Simulation summary

* 2H β-gallium(II) selenide, p-type conduction: r²SCAN + spin-orbit coupling Seebeck coefficient α for a doping density of 1e+18/cm³ at 600 K 527 μV K⁻¹, Seebeck coefficient α for a doping density of 1e+19/cm³ at 600 K 330 μV K⁻¹, Seebeck coefficient α for a doping density of 1e+20/cm³ at 600 K 151 μV K⁻¹
* Ca3Te2S in P-3m1, holes: HSE06 + spin-orbit coupling Seebeck coefficient α for a doping density of 1e+18/cm³ at 600 K 484 μV K⁻¹, Seebeck coefficient α for a doping density of 1e+19/cm³ at 600 K 290 μV K⁻¹, Seebeck coefficient α for a doping density of 1e+20/cm³ at 600 K 124 μV K⁻¹, Seebeck coefficient α for a doping density of 1e+21/cm³ at 600 K 46 μV K⁻¹
* Zn6VO4(PO4)3 in P1, holes: r²SCAN + spin-orbit coupling (remark: The holes are so heavy that they may hop rather than move in bands, which the calculation assumes) Seebeck coefficient α for a doping density of 1e+18/cm³ at 600 K 782 μV K⁻¹, Seebeck coefficient α for a doping density of 1e+19/cm³ at 600 K 584 μV K⁻¹, Seebeck coefficient α for a doping density of 1e+20/cm³ at 600 K 386 μV K⁻¹, Seebeck coefficient α for a doping density of 1e+21/cm³ at 600 K 190 μV K⁻¹
* SrMg2As2 in P-3m1, holes: HSE06 + spin-orbit coupling Seebeck coefficient α for a doping density of 1e+18/cm³ at 600 K 576 μV K⁻¹, Seebeck coefficient α for a doping density of 1e+19/cm³ at 600 K 380 μV K⁻¹, Seebeck coefficient α for a doping density of 1e+20/cm³ at 600 K 196 μV K⁻¹, Seebeck coefficient α for a doping density of 1e+21/cm³ at 600 K 79 μV K⁻¹
* ZnAlSbTe in R3m, p-type conduction: HSE06 + spin-orbit coupling Seebeck coefficient α for a doping density of 1e+18/cm³ at 600 K 522 μV K⁻¹, Seebeck coefficient α for a doping density of 1e+19/cm³ at 600 K 329 μV K⁻¹, Seebeck coefficient α for a doping density of 1e+20/cm³ at 600 K 160 μV K⁻¹, Seebeck coefficient α for a doping density of 1e+21/cm³ at 600 K 53 μV K⁻¹
* barium monogermanide in Cmcm, conduction-band electrons: HSE06 + spin-orbit coupling Seebeck coefficient α for a doping density of 1e+18/cm³ at 600 K -11 μV K⁻¹, Seebeck coefficient α for a doping density of 1e+19/cm³ at 600 K -11 μV K⁻¹, Seebeck coefficient α for a doping density of 1e+20/cm³ at 600 K -14 μV K⁻¹, Seebeck coefficient α for a doping density of 1e+21/cm³ at 600 K -33 μV K⁻¹
* Ba₃SrN₂F₂ in Cm, p-type conduction: r²SCAN + spin-orbit coupling (remark: The undoped crystal's own electrons and holes change the coefficient by 10 μV/K or more up to 10¹⁸ per cm³ at 900 K, and the second set's often at heavier doping and lower temperature too. Those values hang on the gap, and on giving electrons and holes the same relaxation time. r2SCAN usually makes a gap too narrow. HSE06 gives these bands a gap of 2.14 eV; The holes are so heavy that they may hop rather than move in bands, which the calculation assumes) Seebeck coefficient α for a doping density of 1e+18/cm³ at 600 K 865 μV K⁻¹, Seebeck coefficient α for a doping density of 1e+19/cm³ at 600 K 666 μV K⁻¹, Seebeck coefficient α for a doping density of 1e+20/cm³ at 600 K 468 μV K⁻¹, Seebeck coefficient α for a doping density of 1e+21/cm³ at 600 K 269 μV K⁻¹
* TiNiGe in Pnma, holes: HSE06 + spin-orbit coupling Seebeck coefficient α for a doping density of 1e+18/cm³ at 600 K -24 μV K⁻¹, Seebeck coefficient α for a doping density of 1e+19/cm³ at 600 K -23 μV K⁻¹, Seebeck coefficient α for a doping density of 1e+20/cm³ at 600 K -11 μV K⁻¹, Seebeck coefficient α for a doping density of 1e+21/cm³ at 600 K 61 μV K⁻¹